According to r²SCAN+rVV10, Ba₂BiTe₄ (C2/m, No. 12) has an energy above hull (E_hull) of 97 meV per atom, a cohesive energy of 3.66 eV/atom, a density of states at the Fermi energy of 0.33 per eV per atom, a Sommerfeld constant without mass enhancement of 5.39 mJ/(mol K²), a ρ of 6.36 g/cc and a formation energy E_f calculated with spin–orbit coupling (SOC) of -1.201 eV/atom.

At the r2SCAN meta-GGA level, Sc₂MgIn₅ (Pbam, No. 55) shows an energy above hull (E_hull) of 0.0 meV per atom, a cohesive energy of 3.15 eV/atom, a density of states at the Fermi energy of 0.37 per eV per atom, a Sommerfeld constant without mass enhancement of 6.96 mJ/(mol K²) and a ρ of 6.45 g/cc.

According to r2SCAN meta-GGA, Mn₄AuGaC₂ (P-6m2, No. 187) has an energy above hull (E_hull) of 72 meV per atom, a cohesive energy of 4.44 eV/atom, a density of states at the Fermi energy of 0.14 per eV per atom, a Sommerfeld constant without mass enhancement of 2.72 mJ/(mol K²), a ρ of 8.98 g/cc and a formation energy E_f calculated with spin–orbit coupling (SOC) of -0.148 eV/atom.

According to r2SCAN meta-GGA, Fe₄AgAl₅ (P4/mmm, No. 123) has an energy above hull (E_hull) of 58 meV per atom, a cohesive energy of 4.12 eV/atom, a density of states at the Fermi energy of 0.41 per eV per atom, a Sommerfeld constant without mass enhancement of 9.7 mJ/(mol K²) and a ρ of 5.95 g/cc.

According to r²SCAN+rVV10, AsSeS (P2₁, No. 4) has a vibrational entropy S_vib at T = 50 K of 24.0 J/(mol K), a vibrational entropy S_vib at T = 100 K of 49.5 J/(mol K), a vibrational entropy S_vib at T = 200 K of 88.2 J/(mol K), a vibrational entropy S_vib at T = 298 K of 114.9 J/(mol K), a vibrational entropy S_vib at T = 600 K of 165.0 J/(mol K) and a vibrational entropy S_vib at T = 1000 K of 202.8 J/(mol K).

At the r2SCAN meta-GGA level, CrU₂Se₆ (P2₁/c, No. 14) shows an energy above hull (E_hull) of 44 meV per atom, a cohesive energy of 4.54 eV/atom, a density of states at the Fermi energy of 0.42 per eV per atom, a Sommerfeld constant without mass enhancement of 9.00 mJ/(mol K²), a ρ of 7.85 g/cc and a formation energy E_f calculated with spin–orbit coupling (SOC) of -1.260 eV/atom.

At the r2SCAN meta-GGA level, Co₂Rh₉Pt (P4/mmm, No. 123) shows an energy above hull (E_hull) of 40 meV per atom, a cohesive energy of 5.33 eV/atom, a density of states at the Fermi energy of 1.14 per eV per atom, a Sommerfeld constant without mass enhancement of 32.2 mJ/(mol K²), a ρ of 12.65 g/cc and a formation energy E_f calculated with spin–orbit coupling (SOC) of 0.008 eV/atom.

At the r2SCAN meta-GGA level, AuO (C2/c, No. 15) shows an isochoric molar heat capacity at 50 K of 12.6 J/(mol K), an isochoric molar heat capacity at 100 K of 22.0 J/(mol K), an isochoric molar heat capacity at 200 K of 33.4 J/(mol K), an isochoric molar heat capacity at 298 K of 39.8 J/(mol K), an isochoric molar heat capacity at 600 K of 46.8 J/(mol K) and an isochoric molar heat capacity at 1000 K of 48.8 J/(mol K).